Simulation summary

## Ca2SnO4 in Pbam, Ca on Sn's site
HSE results
emission width at 300 K (electron capture at charge -1): 0.58 eV

## wurtzite InP in P63mc, P vacancy
r2SCAN+rVV10 with HSE06 band edges results
remark: further charges may be stable
emission width at 300 K (hole capture at charge -1): 0.31 eV

## BaAgSeF in P4/nmm, $\mathrm{F_{Se}}$
r2SCAN with HSE06 band edges results
remark: further charges may be stable
emission width at 300 K (electron capture at charge 0): 0.40 eV

## kyawthuite (bismuth antimonate), $\mathrm{Bi_{i}}$
r2SCAN with HSE06 band edges results
remark: further charges may be stable
emission width at 300 K (hole capture at charge +2): 0.51 eV

## LaSbS$_{2}$Br$_{2}$ in P2$_{1}$/c, $\mathrm{Sb_{La}}$, Wyckoff position 4e at (0.38, 0.62, 0.26)
r2SCAN+rVV10 with HSE06 band edges results
remark: further charges may be stable
emission width at 300 K (hole capture at charge -1): 0.47 eV

## CaZnOS in P63mc, Eu on Ca's site
r2SCAN with HSE06 band edges results
emission width at 300 K (electron capture at charge +1): 0.48 eV

## X1-yttrium orthosilicate, $\mathrm{Cl_{O}}$, Wyckoff position 4e at (0.11, 0.12, 0.94)
r2SCAN with HSE06 band edges results
remark: further charges may be stable
emission width at 300 K (hole capture at charge 0): 0.66 eV

## CaY$_{2}$ZrO$_{6}$ in R3, $\mathrm{v_{Ca}}$
r2SCAN with HSE06 band edges results
remark: further charges may be stable
emission width at 300 K (electron capture at charge -1): 0.72 eV

## SrZnPF in P4/nmm, F on P's site
r2SCAN with HSE06 band edges results
remark: further charges may be stable
emission width at 300 K (electron capture at charge +2): 0.45 eV

## Ca3(BO3)2 in R-3c, N on O's site
r2SCAN with HSE06 band edges results
emission width at 300 K (electron capture at charge 0): 0.76 eV

## wurtzite gallium nitride, $\mathrm{Ti_{Ga}}$
DD-RSH-CAM results
remark: further charges may be stable
emission width at 300 K (hole capture at charge 0): 0.61 eV

## vanadium pentoxide (V$_{2}$O$_{5}$) in Cmcm, $\mathrm{Cl_{O}}$, 8f site, fractional coordinates 0, 0.04, 0.12
r2SCAN+rVV10 with HSE06 band edges results
emission width at 300 K (hole capture at charge 0): 0.44 eV